Within r2SCAN meta-GGA, orthorhombic Rb2Li14Pb3O14 (Immm, no. 71) is found to have a C11 of 170 GPa, a C12 of 51.4 GPa, a C13 of 59.8 GPa, a C22 of 125 GPa, a C23 of 40.1 GPa and a C33 of 136 GPa. Within r2SCAN meta-GGA, orthorhombic GdYO3 (Pnma, no. 62) is found to have a C44 of 63.2 GPa, a C55 of 62.8 GPa and a C66 of 71.1 GPa. tetragonal MnPt6Sn (P4/mmm, no. 123) was studied in r2SCAN meta-GGA, where its C11 equals 294 GPa, its C12 equals 187 GPa, its C13 equals 186 GPa, its C33 equals 284 GPa, its C44 equals 84.5 GPa and its C66 equals 90.6 GPa. RbSb2(PO4)(SO4)2 (P-1) was studied in r2SCAN meta-GGA, where its C24 equals -3.0 GPa, its C25 equals 2.5 GPa, its C26 equals 4.8 GPa, its C34 equals -3.5 GPa, its C35 equals -4.8 GPa and its C36 equals -0.6 GPa. Within r2SCAN meta-GGA, rhombohedral Ni3Se8 (R-3, no. 148) is found to have a C15 of -0.8 GPa. Within r2SCAN+rVV10, stannite Cu2CdSnTe4 is found to have a C11 of 68.0 GPa, a C12 of 43.2 GPa, a C13 of 43.4 GPa, a C33 of 69.4 GPa, a C44 of 27.6 GPa and a C66 of 29.1 GPa. Within r2SCAN meta-GGA, tetragonal SrCuIn6 (P4/mmm, no. 123) is found to have a C11 of 66.8 GPa, a C12 of 33.9 GPa, a C13 of 40.3 GPa, a C33 of 84.8 GPa, a C44 of 23.9 GPa and a C66 of 20.9 GPa. Within r2SCAN meta-GGA, orthorhombic TmPS (Pnma, no. 62) is found to have a C11 of 200 GPa, a C12 of 13.0 GPa, a C13 of 52.2 GPa, a C22 of 225 GPa, a C23 of 42.4 GPa and a C33 of 178 GPa.